With r2SCAN, we obtain for MoB3As5 in P3m1, no. 156 a formation energy of -0.12 eV per atom.
Calculations on a zinc dopant on an indium site in corundum-type In2S3 (Δμ at the growth limit of lowest defect ΔH_f) with r2SCAN with HSE06 band edges yield a formation energy at the VBM for charge state +3 of -0.41 eV, a formation energy at the VBM for charge state +2 of 0.64 eV, a formation energy at the VBM for charge state +1 of 1.52 eV and a formation energy at the VBM for charge state -1 of 2.29 eV.
Calculations on ML TiS3 contacted by VN(100) with r2SCAN+rVV10 (remark: the sheet didn't stay whole) yield an unrelaxed separation energy per unit area of 0.917 J/m2, an interfacial spacing of 2.78 angstrom, a WF of the contact of 3.80 eV and an E_vac(with sheet) − E_vac(without sheet) of 1.06 eV.
With r2SCAN, we obtain for Ca2BN2Cl in Pnma (at 300 K) a κ_lat of 3.9 W/(m K), a κ_L (isotopically pure) of 4.0 W/(m K), a lattice thermal conductivity including grain-boundary scattering (100 nm grains) of 3.1 W/(m K), a thermal diffusivity α (lattice only) of 2.1 mm²/s, a constant-volume heat capacity of 1.87 MJ/(m³ K) and an anharmonic linewidth/frequency (heat-capacity-weighted, %) of 1.5.
Calculations on IrV3O9 in C2/c with r2SCAN+U yield a pressure derivative of the band gap of -54.4 meV/GPa, a calculated volume deformation potential of the band gap a_V of 2.45 eV, a calculated dE_g^dir/d ln V of 2.03 eV and a bulk modulus of 45.1 GPa.
Calculations on Bi2NiAlO6 in R3 (at 300 K) with r2SCAN+U yield a cubic-to-harmonic force ratio in percent at classical thermal displacements of 16, a percentage contribution of four-phonon processes to the scattering of heat-carrying phonons of 6 and a tunnelling contribution as a percentage of thermal conductivity of 8.
With r2SCAN+rVV10, we obtain for Fr2TlInCl6 in Fm-3m, no. 225 an EFG V_zz (Fr) of 0.00 ×10²¹ V/m², an EFG V_zz (Tl) of 0.00 ×10²¹ V/m², an EFG V_zz (In) of 0.00 ×10²¹ V/m², an EFG V_zz (Cl) of 11.7 ×10²¹ V/m², an EFG asymmetry parameter η at the Cl site of 0.00 and a magnitude of e²qQ/h at the Cl site of 23.0 MHz.
Calculations on AgCd2GaO4 in I-42m, no. 121 with HSE06 + SOC yield a thermopower of the undoped material at 600 K assuming DOS-proportional scattering of -819 uV/K and a thermopower of the undoped material at 900 K assuming DOS-proportional scattering of -525 uV/K.